Simulation summary

SCAN predicts that ordered InGa₀.₅Al₀.₅O₃ (space group P6̄m2) (pressure: 20 GPa) has a calculated band gap of 3.0 eV.

r2SCAN gives CsSmO₂ (space group P6₃/mmc) an energy separation to the next conduction band at the CBM of 0.78 eV, a minimum splitting between the top two valence bands near the VBM of 0.01 eV, a mh* along the lightest direction of 1.72 m₀, a largest principal effective mass of holes of 3.49 m₀, a splitting between the spin-up and spin-down valence band maxima of 0.00 eV and a separation ΔE between the top valence band and the next lower band at the hole band edge of 0.11 eV.

r²SCAN with spin–orbit coupling predicts that conduction electrons in Cd₂SiO₄ (space group Fddd) has a S at carrier concentration 1e+18 cm⁻³ and T = 300 K of -346 μV/K, a S at carrier concentration 1e+19 cm⁻³ and T = 300 K of -162 μV/K and a S at carrier concentration 1e+20 cm⁻³ and T = 300 K of -45 μV/K.

r²SCAN+rVV10 predicts that Cd₃AsBrCl₂ (space group Pm) has an E above hull of 68 meV/atom, a cohesion energy of 2.42 eV per atom and a crystallographic density Dx of 4.45 g/cm³.

r²SCAN shifted to the HSE06 gap predicts that Sr2ZnIrO6 (space group P-1) has a n(589 nm) at 14° from the a axis of 2.95, a refractive index nb at 589 nm of 2.96 and a RI at 589 nm (35° from the c axis) of 3.18.

HSE12 predicts that Y₄Al₂O (space group I4/mmm) (same cell size and shape as Y₄In₂O) (remark: doubtful: the average over energy may be far from the value at the Fermi level itself, and can even change the other way) has a DOS near EF (about ±0.2 eV) of 0.179 states/eV per atom.

r2SCAN gives Fe₄Co (space group Fmmm) a ⟨V_Bader⟩(Fe) of 11.5 Å^3 and a ⟨V_Bader⟩(Co) of 11.6 Å^3.

r²SCAN+rVV10 shifted to the HSE06 gap gives PtS₂Cl₂ (space group C2/m) a calculated optical absorption onset relative to Eg of 0.01 eV, a direct absorption onset at α = 10 μm⁻¹ of 1.93 eV and an ideal solar conversion efficiency of a 0.5 micron thick PV cell without phonon-assisted absorption of 32.4 %.

r2SCAN gives clinopyroxene CaZnGe₂O₆ a dν/dP of the highest-wavenumber mode of 3.5 cm-1/GPa, a Grüneisen parameter γi of the highest-wavenumber mode of 0.43, a minimum of −∂ln ωi/∂ln V over modes with ωi ≥ 50 cm-1 of 0.2 and a bulk modulus of 104 GPa.

r2SCAN predicts that W₃Al₄ (space group I4/mmm) has a CIELAB lightness L* of 69, a redness (a*) of 5, a b* (CIELAB color) of -6 and a chroma in the CIE L*a*b* colour space of 8.

r²SCAN with spin–orbit coupling predicts that conduction electrons in Tl₂BeF₄ (space group Pnma) has a S at carrier concentration 1e+18 cm⁻³ and T = 600 K of -634 μV/K, a S at carrier concentration 1e+19 cm⁻³ and T = 600 K of -436 μV/K, a S at carrier concentration 1e+20 cm⁻³ and T = 600 K of -247 μV/K and a S at carrier concentration 1e+21 cm⁻³ and T = 600 K of -100 μV/K.

r²SCAN with spin–orbit coupling gives BaCu₄As₂ (space group R3̄m) (remark: The undoped crystal's own electrons and holes change the coefficient by 10 μV/K or more up to 10²¹ per cm³ at 300 K, up to 10²¹ at 600 K and up to 10²¹ at 900 K, and the second set's often at heavier doping and lower temperature too. Those values, of which some even have their sign reversed, hang on the overlap, and on giving electrons and holes the same relaxation time. r2SCAN can close a real gap) an a-axis Seebeck coefficient αa (undoped, T = 900 K) of 13 μV/K, a Seebeck coefficient along c at zero doping and T = 300 K of -19 μV/K, a Seebeck coefficient along c at zero doping and T = 600 K of -38 μV/K and a Seebeck coefficient along c at zero doping and T = 900 K of -53 μV/K.